Computed values

Task: estimate the DFT-r2SCAN result for SrAg2PuF8 (Pmmm).
Answer: formation energy from the elements -3.06 eV/atom

Q: What does r2SCAN+rVV10 give for K2NaSbSe4 (I-42m)?
A: The formation energy from the elements is -0.99 eV/atom.

Task: estimate the DFT-r2SCAN result for SrAg3In (Cm).
Answer: formation energy from the elements -0.23 eV/atom

Q: What does SG4 give for AlGaSSe2 (Pmm2)?
A: The formation energy from the elements is -0.67 eV/atom.

Q: What does DFT-r2SCAN give for UPt4Cd (F-43m) (remark: not the ground state; doubtful)?
A: The formation energy from the elements is -0.71 eV/atom.

Q: What does DFT-r2SCAN give for TiFePt2 (I4/mmm)?
A: The formation energy from the elements is -0.78 eV/atom.

Q: What does DFT-r2SCAN give for KTaB2O6 (Pmn21)?
A: The formation energy from the elements is -2.77 eV/atom.

Q: What does DFT-r2SCAN give for Ca3La2Pb3 (P63/mcm)?
A: The formation energy from the elements is -0.75 eV/atom.

Q: What does r2SCAN+rVV10 give for AgTcH2Cl8 (P-1)?
A: The formation energy from the elements is -0.77 eV/atom.

Task: estimate the DFT-r2SCAN result for SrCo4Zn8 (I4/mmm).
Answer: formation energy from the elements -0.08 eV/atom

Q: What does DFT-r2SCAN give for cubic perovskite SrFeO3 (Pm-3m)?
A: The formation energy from the elements is -2.28 eV/atom.

Task: estimate the DFT-r2SCAN result for Zn2PaPuO8 (Cmmm).
Answer: formation energy from the elements -2.48 eV/atom

Task: estimate the r2SCAN+rVV10 result for K3AcBr6 (P21/c).
Answer: formation energy from the elements -2.10 eV/atom

Q: What does r2SCAN+D3(BJ)-ATM give for Sc2SbS (Pmmn)?
A: The formation energy from the elements is -1.61 eV/atom.

Task: estimate the r2SCAN+U result for BaLaCuCoO5 (P4mm).
Answer: formation energy from the elements -2.28 eV/atom

Q: What does DFT-r2SCAN give for Sc4Co2PdZn (R-3m)?
A: The formation energy from the elements is -0.46 eV/atom.

Q: What does DFT-r2SCAN give for Cr13Mn3 (Amm2)?
A: The formation energy from the elements is 0.02 eV/atom.

Task: estimate the DFT-r2SCAN result for Pd4PtAu4 (I4/mmm).
Answer: formation energy from the elements -0.06 eV/atom

Q: What does DFT-r2SCAN give for InNbS2 (P-6m2)?
A: The formation energy from the elements is -1.04 eV/atom.

Task: estimate the DFT-r2SCAN result for Cu2ZnO4 (I41/a).
Answer: formation energy from the elements -0.85 eV/atom

Q: What does r2SCAN+U give for ZnCo(PO4)(OH) (P-1)?
A: The formation energy from the elements is -1.92 eV/atom.

Task: estimate the DFT (LDA) result for tin(IV) selenide (SnSe2) (P63/mmc).
Answer: formation energy from the elements -0.18 eV/atom
Experimentally, SnSe2 (P-3m1) has a formation enthalpy of -124.7 kJ/mol (298 K).

Q: What does r2SCAN+SOC give for HfInTe2 (R-3m) (remark: doubtful: it includes the strain energy of another functional's geometry)?
A: The formation energy from the elements is -0.60 eV/atom.

Q: What does vdW-DF-cx give for Sc5Co4Ni (P4/mmm) (remark: doubtful: it includes the strain energy of another functional's geometry)?
A: The formation energy from the elements is -0.42 eV/atom.

Task: estimate the r2SCAN+rVV10 result for Ag2TeSe3 (Cc).
Answer: formation energy from the elements -0.08 eV/atom

Q: What does DFT-r2SCAN give for Mg5RhPd4 (P4/mmm)?
A: The formation energy from the elements is -0.69 eV/atom.

Task: estimate the optB88-vdW result for Ag2SiSTe2 (Cmc21) (remark: doubtful: it includes the strain energy of another functional's geometry).
Answer: formation energy from the elements -0.10 eV/atom

Q: What does DFT-r2SCAN give for NiBiAs (Pmn21)?
A: The formation energy from the elements is -0.11 eV/atom.

Q: What does vdW-DF3-opt2 give for TeCl4 (C2/c)?
A: The formation energy from the elements is -0.78 eV/atom.
In experiments on it, the formation enthalpy is -326.35 kJ/mol (298.15 K).

Task: estimate the DFT-r2SCAN result for SrNi2GeP (I4mm).
Answer: formation energy from the elements -0.70 eV/atom

Task: estimate the DFT-r2SCAN result for Ni4Pt (Imma).
Answer: formation energy from the elements 0.00 eV/atom

Task: estimate the r2SCAN+SOC result for Ru3CdAl4 (Pmmm).
Answer: formation energy from the elements -0.52 eV/atom